Sc3Zr (Pmm2) / DFT-r2SCAN / principal EFG component Vzz at the Zr site 5.32 ×10²¹ V/m² / ηQ(Zr) 0.66 / magnitude of the Zr quadrupole coupling constant 22.6 MHz / max. NQR freq. (Zr) 6.33 MHz
orthorhombic ordered Cs0.2Rb0.8H (#71) / r2SCAN+rVV10 / principal EFG component Vzz at the Cs site 4.51 ×10²¹ V/m² / ηQ(Cs) 0.36 / magnitude of the Cs quadrupole coupling constant 0.374 MHz / max. NQR freq. (Cs) 0.079 MHz
W3(PO4)2(P2O7)3 (P-3c1) / r2SCAN+rVV10 / principal EFG component Vzz at the W site 12.3 ×10²¹ V/m² / ηQ(W) 0.26
rhombohedral Y3TiAl8 (#160) / DFT-r2SCAN / principal EFG component Vzz at the Ti site 0.00 ×10²¹ V/m²